MS-B86bl predicts that Ta3Cu4 (I4/mmm) has a ΔE_f of 0.07 eV/atom.
r2SCAN predicts that AuSiAs (C2) has a stiffness coefficient c11 of 92.1 GPa, a stiffness coefficient c12 of 58.0 GPa, a stiffness coefficient c13 of 76.2 GPa, a stiffness coefficient c22 of 233 GPa, a stiffness coefficient c23 of 71.6 GPa and a stiffness coefficient c33 of 168 GPa.
SevenNet-0 (machine-learned potential) predicts that PtNiGeSi (Pmc21) has a mean atomic volume of 14.5 Å³/atom.
r²SCAN with HSE06 band edges gives interstitial Li (Li_i) in beta-magnesium pyrophosphate (C2/m) (optimal growth conditions for forming the defect) (remark: further charges may be stable) a midgap formation energy of 1.62 eV.
HSE06 gives RaAtF (P4/nmm) a calculated min. direct gap of 4.15 eV, a calculated E_g (with SOC) of 3.16 eV and a calculated lowest direct bandgap including spin-orbit interaction of 3.16 eV.
r²SCAN+rVV10, corrected for spin-orbit coupling predicts that Heusler Rh2CuSn (Fm-3m) has a ΔE_f of -0.38 eV/atom.
r²SCAN and PBEsol+U predicts that Ag2NiGeS4 (P1) has a static dielectric constant ε_0 of 12.5.
r²SCAN+U gives MnGa2F6 (C2/c) a max. atomic-sphere spin moment m_s of 4.26 μB.
r²SCAN shifted to the HSE06 gap gives CsRb2NpF6 (C2/m) a static index of refraction (electronic only) of 1.46, an optical dielectric constant of 2.14, a refractive index at 589 nm of 1.48, a birefringence Δn at long wavelengths of 0.023, a Δn(589 nm) of 0.043 and a direct-transition absorption onset at α = 1 × 10⁴ cm⁻¹ of 4.39 eV.
r2SCAN predicts that SrZn2GaSi (Imm2) has a product of resistivity and electron mean free path along the least favourable axis of 50.3 ×10⁻¹⁶ Ω m².
r2SCAN gives Ba2MnZn2As2O2 (I4/mmm) a max. NQR freq. (As) of 3.81 MHz, an O-site V_zz of 4.89 ×10²¹ V/m², an O quadrupolar asymmetry parameter η_Q of 0.66, an O quadrupolar coupling magnitude of 3.03 MHz and a max. NQR freq. (O) of 0.847 MHz.
r2SCAN gives the (111) MoMnC surface (P21/c) an electron work function of 3.91 eV.